{"compound": "Ba8 Hf1 O24 Ti7", "space_group": "I4mm", "system": "(2 1 1) facet", "method": "DFT-r2SCAN", "remark": "may be polar", "surface energy σ [J m⁻²]": 1.34}
{"compound": "Cd3 Cl2 Te2", "space_group": "I213", "method": "PET-MAD-S 1.6 (machine-learned potential)", "E_f [eV/atom]": -0.83}
{"compound": "Ga1 N1", "system": "N vacancy defect (VN)", "method": "DFT-HSE06", "metastable ε(3+/2+) − Ev [eV]": 0.47, "metastable Ec − ε(3+/2+) [eV]": 2.73, "metastable ε(2+/+) − Ev [eV]": 0.38, "metastable Ec − ε(2+/+) [eV]": 2.81}
{"compound": "Ca2MgRh2In3", "space_group": "Cm", "method": "DFT-r2SCAN", "bulk modulus B [GPa]": 64}
{"compound": "Ga4 O8 Si1", "space_group": "C2/m", "system": "interstitial Si (Si(i))", "method": "r2SCAN with HSE06 band edges", "ε(0/-) − Ev [eV]": 4.59, "Ec − ε(0/-) [eV]": 0.01}
{"compound": "CsCl-type MnNi", "method": "DFT-r2SCAN", "bulk modulus B [GPa]": 152}
{"compound": "TiMo5", "space_group": "C2/m", "method": "DFT-HSE06", "remark": "doubtful: it includes the strain energy of another functional's geometry", "E_f [eV/atom]": -0.11}
{"compound": "K2NiF4-type Ba2RuO4", "space_group": "I4/mmm", "method": "DFT-HSE06", "calculated band gap in one spin channel [eV]": 1.07}
{"compound": "Cd4 Po2 S1 Se1", "space_group": "I-4", "method": "sX-LDA", "calculated bandgap energy [eV]": 0.36}
{"compound": "Pm-3m HoHg(100) on Fm-3m LaN(100)", "method": "r2SCAN+rVV10", "remark": "this method failed a lab check: work of separation", "work of separation [J m⁻²]": 2.50}
{"compound": "Ca3 Cu4 Sn4", "space_group": "Immm", "method": "DFT-r2SCAN", "position of the reflectivity dip [nm]": 690, "reflectivity at the dip [%]": 40}
{"compound": "Al5 Bi1 P4", "space_group": "Pna21", "method": "r2SCAN+rVV10", "total magnetic moment per atom [μB/atom]": 0.00}